hexagonal TaNbC₂ [P-6m2] by DFT-PBE → unit cell volume 46.52 Å³, number of formula units Z 1
monoclinic Ge₃Sb₂Se₃Te₃ [Cm] by PET-MAD-S 1.6 (machine-learned potential) → cell volume V 644.8 Å³, number of atoms in the cell 22